formula & space group & theory & remark & E_f [eV per atom] \\
\hline
rhombohedral CGeY2 & R-3m, No. 166 & r2SCAN+SOC & - & -0.63 \\
tetragonal AlN16ScZr12 & P4/mmm, No. 123 & r2SCAN meta-GGA & - & -1.85 \\
tetragonal AgF11Sb2 & I4/mcm, No. 140 & r2SCAN meta-GGA & - & -2.28 \\
orthorhombic BGa3Ti2 & Imm2, No. 44 & r2SCAN+D3(BJ) & - & -0.25 \\
rhombohedral HgIn4SSb4 & R3m, No. 160 & AM05 & - & -0.16 \\
rhombohedral BaBr8Cs6 & R-3, No. 148 & r2SCAN+rVV10 & - & -2.11 \\
tetragonal CrNi12Ti3 & P4/mmm, No. 123 & r2SCAN meta-GGA & - & -0.33 \\
tetragonal CrCs2F4 & I4/mmm, No. 139 & r2SCAN meta-GGA & not the ground state & -2.88 \\